With DFT-PBEsol, we obtain for Mg₂YGa₄ (space group C2/c, monoclinic) a unit cell volume of 543.0 Å³ and a number of formula units Z of 4.
Calculations on BaPdBi2 (space group Cmcm) with DFT (r2SCAN) yield a unit cell volume (16 atoms) of 498.5 Å³.
With DFT (r2SCAN), we obtain for Mg2Ir5B2As (space group P4/mbm) a unit cell volume of 261.4 Å³, a number of atoms in the cell of 20 and a volume per atom of 13.07 Å³.
Calculations on Ag2Zn2SiO5 (space group C2) with DFT (r2SCAN) yield a unit cell volume of 250.2 Å³ and a number of formula units Z of 2.
Calculations on HoFeRu (space group Imma, orthorhombic) with DFT (r2SCAN) yield a unit cell volume (Z = 4) of 203.2 Å³ and a volume per atom of 16.93 Å³.
Calculations on Tb5P2S3 (space group Immm) with DFT (r2SCAN) yield a unit cell volume (20 atoms) of 439.8 Å³ and a volume per atom of 21.99 Å³.
With DFT-PBE, we obtain for Pt2OI2 (space group I41/amd) a unit cell volume (Z = 4) of 492.6 Å³.
Calculations on BiAs₃Se₆ (space group P2₁/m, monoclinic) with DFT-PBEsol yield a unit cell volume of 492.3 Å³ and a number of formula units Z of 2.
With GFN1-xTB (tight binding), we obtain for Sn (space group P6₃/mmc, hexagonal) a unit cell volume of 275.8 Å³, a number of atoms in the cell of 8 and a volume per atom of 34.47 Å³.
Calculations on ScNi₂Si₂ (space group I4/mmm, tetragonal) with MACE-MPA-0 (machine-learned potential) yield a unit cell volume of 139.8 Å³, a number of formula units Z of 2 and a volume per atom of 13.98 Å³.
With optB86b-vdW, we obtain for LiSbO3 (space group R-3) a unit cell volume (hexagonal axes) of 343.8 Å³, a number of formula units Z of 6 and a volume per atom of 11.46 Å³.
Calculations on Ba₂Cu₂PBiO (space group Cm, monoclinic) with DFT-PBEsol yield a unit cell volume (Z = 2) of 326.8 Å³.
Calculations on Hf₉V₃WAs (space group P6₃/mmc, hexagonal) with DFT-PBE yield a unit cell volume (Z = 2) of 552.7 Å³.
Calculations on CdBeS2 (space group Pna21) with hybrid DFT (HSE06) yield a unit cell volume (16 atoms) of 305.0 Å³.
With SevenNet-0 (machine-learned potential), we obtain for CuCd₂ZnO₄ (space group Pm, monoclinic) a unit cell volume of 114.3 Å³, a number of formula units Z of 1 and a volume per atom of 14.29 Å³.
With HISS+SOC, we obtain for Hf₆Sn₂As (space group P6̄2m, hexagonal) a unit cell volume (Z = 1) of 187.3 Å³.
With rev-vdW-DF2, we obtain for CuSnAl₂S₅ (space group P3m1, trigonal) a unit cell volume (9 atoms) of 166.2 Å³.
Calculations on Be5Te3Se2 (space group C2) with r2SCAN+rVV10 yield a unit cell volume (20 atoms) of 405.0 Å³ and a volume per atom of 20.25 Å³.
Calculations on CSi₃O₈ (space group P3m1, trigonal) with DFT (LDA) yield a unit cell volume (12 atoms) of 178.4 Å³.
With DFT (r2SCAN), we obtain for CsTlCu₂Se₂ (space group P4mm, tetragonal) a unit cell volume of 153.7 Å³ and a number of formula units Z of 1.
With DFT (LDA), we obtain for Cu₂IrGa (space group Fm3̄m, cubic) a unit cell volume (16 atoms) of 199.6 Å³.
With r2SCAN+rVV10+SOC, we obtain for In₂HfN₂ (space group R3̄m, rhombohedral) a unit cell volume (hexagonal axes) of 260.3 Å³, a number of formula units Z of 3 and a volume per atom of 17.35 Å³.
Calculations on Cs₂PtC₂ (space group P3̄m1, trigonal) with DFT-PBE yield a unit cell volume of 150.8 Å³ and a number of formula units Z of 1.
With TPSS, we obtain for Pt (space group Fm-3m) a unit cell volume of 61.38 Å³, a number of atoms in the cell of 4 and a volume per atom of 15.35 Å³.
Calculations on Y₅AgSe₈ (space group I4̄, tetragonal) with DFT-PBEsol yield a unit cell volume of 629.2 Å³ and a number of formula units Z of 2.
With DFT (r2SCAN), we obtain for BaGa₂As₂ (space group P2/m, monoclinic) a unit cell volume (20 atoms) of 520.4 Å³.
Calculations on Rb2SnO2 (space group P212121) with r2SCAN+rVV10 yield a unit cell volume (Z = 4) of 471.8 Å³ and a volume per atom of 23.59 Å³.
With MACE-MPA-0+D3(BJ) (machine-learned potential), we obtain for GaO (space group P41212) a unit cell volume (16 atoms) of 256.5 Å³.
Calculations on Cr3RuAl4 (space group P4/mmm) with PET-OMat-S (machine-learned potential) yield a unit cell volume (8 atoms) of 111.2 Å³.
Calculations on PtZnGa (space group Pnma, orthorhombic) with DFT (r2SCAN) yield a unit cell volume of 183.0 Å³ and a number of atoms in the cell of 12.
Calculations on Mn₃ZrF₆ (space group R3̄m, rhombohedral) with r2SCAN+U yield a unit cell volume (hexagonal axes, 30 atoms) of 901.2 Å³.
Calculations on LiTlO (space group R3̄m, rhombohedral) with r2SCAN+rVV10 yield a unit cell volume (hexagonal axes) of 271.6 Å³, a number of atoms in the cell of 18 and a volume per atom of 15.09 Å³.